Ba₄SrAu₅ [P4/mmm, tetragonal] by r2SCAN => L* value 68, a* (CIELAB colour) -4, CIELAB b* 22, chroma in the CIE L*a*b* colour space 22
Zn₂SeS [R3m, rhombohedral], Li on the Zn site (LiZn), crystallographic site 3a located at 0, 0, 0.49 by DD-RSH-CAM (remark: further charges may be stable) => charge-state transition level (+/-) referenced to the VBM 0.13 eV, charge-state transition level (+/-) under the CBM 3.11 eV
BeZnSi₂As₄ [I4̄, tetragonal] by r²SCAN+SOC (remark: doubtful) => effective mass of electrons 0.31 m₀
CsPtO₆I [P312, trigonal] by GW (G0W0@PBEsol) => calculated minimum direct energy gap 3.933 eV
CoZrSbO₆ [P4₂nm, tetragonal] by r²SCAN+U and HSE06 (remark: signs depend on the cell's orientation) => piezoelectric strain tensor component d15 -4.4 pC/N, piezoelectric strain tensor component d31 -1.5 pC/N, piezoelectric strain tensor component d33 1.3 pC/N
C₈H₁₃NO₃S [P2₁, monoclinic] by r²SCAN+rVV10 => C–H nearest-neighbor distance 1.08 Å, O–S nearest-neighbor distance 1.44 Å, C–O nearest-neighbor distance 1.46 Å, C–N nearest-neighbor distance 1.48 Å
CsDy(SeO4)2 [P-3] by r²SCAN shifted to the HSE06 gap => n(0) 1.61, high-frequency relative permittivity 2.60, real refractive index (589 nm) 1.63, long-wavelength birefringence 0.019, birefringence at 589 nm 0.019, Abbe no. 56
Li4B9S9 [P-1] by r2SCAN => density of states effective mass for electrons 2.9 m₀, conduction-band effective DOS at 300 K 1.3e+20 cm^-3, energy separation to the next conduction band 0.15 eV, hole effective mass 3.4 m₀, m_h* (DOS) 3.5 m₀, effective density of states in the valence band at 300 K 1.7e+20 cm^-3
VIrCo [P6₃/mmc, hexagonal] by r2SCAN => lowest zone-center optical phonon frequency (negative if imaginary) 121.0 cm-1
Cr3C2 [Pnma] by r2SCAN => average Bader volume per Cr atom 8.5 Å3, average Bader volume per C atom 9.5 Å3
Ta2W3Ru2 [R-3m] by r2SCAN => crystallographic density D_x 16.72 g/cm^3, mean nearest-neighbour distance 2.652 Å, a-axis lattice constant 4.490 Å, unit-cell parameter c 19.04 Å, average distance from the Ru site to its 8 nearest neighbors 2.738 Å
SrYZn₂Ga₂ [P3̄m1, trigonal] by HSE06 => lowest zone-center optical phonon frequency (negative if imaginary) 84.21 cm-1